Computed values

Formula & Space group & System & Theory & Remark & Result & lab value \\
\hline
Rb3Ce3MgSe8 (rubidium cerium magnesium selenide) & R-3m & - & r²SCAN+rVV10 & - & 5d-projected local density of states at the Fermi level per eV per cerium atom 0.006; 4f-projected local density of states at the Fermi level per eV per cerium atom 4.66; 4p-projected local density of states at the Fermi level per eV per selenium atom 0.004 & - \\
ordered Mg0.75Hg0.25Te & P-43m & - & G0W0 with spin-orbit coupling & - & theoretical bandgap 2.2 eV & - \\
intermetallic Ir5Pt & P4/mmm & - & r2SCAN & - & shortest Ir–Ir distance 2.68 Å; shortest Pt–Pt distance 2.73 Å & - \\
BaHfF6 (barium hafnium fluoride) & R-3m & - & r2SCAN & - & abs(C_Q) for Hf 1198 MHz; highest pure quadrupole resonance frequency of hafnium 257 MHz; electric field gradient V_zz at F -3.06 ×10²¹ V/m²; asymmetry parameter of the electric field gradient at F 0.81 & - \\
intermetallic ZrIn2 & - & film with its surfaces parallel to the (001) planes, ~14 Å thick, outermost In replaced by Al & r2SCAN & - & theoretical bandgap 0.0 eV & - \\
GaBNAs & P-6m2 & - & PET-OMAD-S+D3(BJ) (machine-learned potential) & - & lowest zone-center optical phonon frequency (negative if imaginary) -116.0 cm-1 & - \\
ordered Cs0.5Rb1.5CuAs & Pm & - & r²SCAN+rVV10 & - & abs(C_Q) for Cu 49.4 MHz; highest pure quadrupole resonance frequency of copper 24.7 MHz & - \\
HfMn2Pd8 & C2/m & - & r2SCAN & - & largest magnetic moment from the spin density integrated over an atomic sphere 4.15 Bohr magnetons & - \\
AlGaAuCuTe4 & I-4 & - & HSE06 & - & theoretical minimum direct band gap 1.30 eV; mass density 6.25 g/cm^3; energy above the convex hull of competing phases 14 meV atom⁻¹ & - \\
CoFeRh4S8 (cobalt iron rhodium sulfide) & F-43m & - & r2SCAN & - & electron band mass 0.99 m0 & - \\
intermetallic FePd7 & I4/mmm & - & r2SCAN & - & d(log moment)/d(log volume) 0.16; bulk modulus (K) 185 GPa & - \\
Zr(C2O4)(OH)2 & C2/c & - & r2SCAN & - & F_vib(50 K) 144 meV atom⁻¹; F_vib(100 K) 143 meV atom⁻¹; F_vib(200 K) 137 meV atom⁻¹; F_vib(298 K) 126 meV atom⁻¹; F_vib(600 K) 65 meV atom⁻¹; F_vib(1000 K) -62 meV atom⁻¹ & - \\
intermetallic La3Co2Ga4 & C2/m & - & r2SCAN & - & mean atomic volume 22 Å^3/atom & - \\
a-SiAlMgCaON (25.7 at.% Si, 6.3 at.% Al, 5.5 at.% Mg, 4.6 at.% Ca, 31.8 at.% O and 26.1 at.% N) & - & - & r²SCAN+rVV10 & a learned potential made the glass & Cahill-Pohl minimum thermal conductivity at room temperature 1.3 W/(m·K); Cahill-Pohl minimum thermal conductivity at high temperature 1.7 W/(m·K); longitudinal sound velocity v_l 7.65 km s⁻¹; transverse sound velocity 4.37 km s⁻¹ & - \\
columbite-type SnO2 & - & (001) in-plane biaxial strain of +2.4%, no out-of-plane cell relaxation & PBEsol & doubtful & direction-averaged optical dielectric constant 5.241; directionally averaged long-wavelength refractive index 2.289 & unstrained SnO2 (cassiterite, P42/mnm): refractive index = 1.9968 (at 589 nm); unstrained SnO2 (rutile, P42/mnm): electronic permittivity = 4 (directional average) \\
MgO(100) on a rhombohedral GeTe(11-20) substrate & - & - & r²SCAN+rVV10 with HSE06 band edges & - & valence band lineup (MgO measured from GeTe) -1.57 eV; conduction band lineup (MgO measured from GeTe) 4.41 eV & - \\
intermetallic Ba5Al & P4/mmm & - & r2SCAN & - & mean atomic volume 56 Å^3/atom & - \\
Sr2InPuS5 (strontium indium plutonium sulfide) & Cmc21 & - & r²SCAN+rVV10 & - & d_NN(In–S) 2.40 Å; d_NN(Pu–S) 2.74 Å; d_NN(Sr–S) 3.01 Å & - \\
intermetallic FePtPd3Cu3 & Pmm2 & - & EAM (force field) & - & compression modulus 145 GPa & - \\
Rb2B2S5 & Pnma & - & r²SCAN+rVV10 shifted to the HSE06 gap & - & a-axis refractive index at 589 nm 2.03; RI at 589 nm (along b) 1.70; index of refraction along c at a wavelength of 589 nm 2.16 & - \\
CaVO2 (calcium vanadium oxide) & R-3m & absolute temperature 300 K & r²SCAN+U & - & heat-carrier mean free path (median) 50 nm; median group velocity v_g of the heat carriers 4.0 km s⁻¹; median τ_ph (heat carriers) 11 ps & - \\
Rb2NaHgF6 & I4/m & - & r2SCAN & - & E above hull 0.0 meV atom⁻¹; atomisation energy per atom 3.18 eV per atom; mass density 5.00 g/cm^3; formation energy with SOC -2.358 eV per atom & - \\
Ge6SnSi3C6 & Pm & +2% biaxial strain in the (001) plane, other dimensions held & r²SCAN0 & - & theoretical bandgap 1.5 eV & - \\
BeTe (beryllium telluride) & F-43m & native Be interstitial & r²SCAN with HSE06 band edges & - & ZPL of the conduction-band-to-defect transition (initial charge state +2) 1.52 eV; E_rel (e⁻ capture at q = +2) 0.37 eV; photoluminescence peak energy for radiative recombination of a conduction-band electron with the defect in charge state +2 1.16 eV; emission FWHM at room temperature for electron capture in charge state +2 0.33 eV & - \\
BaGe4O9 & P321 & substitutional F on the O site, 6g site at (0.11, 0.79, 0.69), under growth conditions most favorable to the defect & r²SCAN with HSE06 band edges & The perfect crystal gains by a distortion that a defect or a carrier set off in another calculation, so it is probably unstable at 0 K, and these numbers are for the undistorted form & defect formation energy E^f for a mid-gap Fermi level 0.39 eV & - \\
NaCuCrTe3 (sodium copper chromium telluride) & P21/m & - & r²SCAN+rVV10 & - & abs(C_Q) for Cu 11.1 MHz; highest pure quadrupole resonance frequency of copper 6.36 MHz; electric field gradient V_zz at Cr 0.86 ×10²¹ V/m²; asymmetry parameter of the electric field gradient at Cr 0.53; abs(C_Q) for Cr 3.12 MHz; highest pure quadrupole resonance frequency of chromium 1.63 MHz & - \\
Rb2CaCd2O4 (rubidium calcium cadmium oxide) & C2/m & - & MACE-MPA-0+D3(BJ) (machine-learned potential) & - & compression modulus 44 GPa & - \\
Sr2Cr2OSe2F2 & I4/mmm & - & r2SCAN & - & average QTAIM atomic volume of Sr 17.0 Å^3; average QTAIM atomic volume of Cr 10.9 Å^3; average QTAIM atomic volume of O 12.8 Å^3; average QTAIM atomic volume of Se 30.6 Å^3; average QTAIM atomic volume of F 13.9 Å^3 & - \\
ordered Ga0.25Al0.75N & P-43m & N antisite on the Ga site & DD-RSH-CAM & - & (2+/1+) CTL above the VBM 1.83 eV; (2+/1+) CTL below the CBM 3.66 eV; (1+/0) CTL above the VBM 2.75 eV; (1+/0) CTL below the CBM 2.74 eV; (0/1-) CTL above the VBM 3.41 eV; (0/1-) CTL below the CBM 2.08 eV & - \\
Ca2PtGaN (calcium platinum gallium nitride) & P4/mmm & - & HSE12+SOC & - & lowest zone-center optical phonon frequency (negative if imaginary) -37.46 cm-1 & - \\
ordered SrYAgSe0.5S0.5Te2 & Amm2 & - & PBEsol & - & electron band mass 0.53 m0 & - \\
intermetallic CaYAg2 & P4/mmm & - & r2SCAN & - & elastic tensor component C11 90.3 GPa; elastic tensor component C12 35.7 GPa; elastic tensor component C13 44.7 GPa; elastic tensor component C33 79.8 GPa; elastic tensor component C44 27.0 GPa; elastic tensor component C66 17.2 GPa & - \\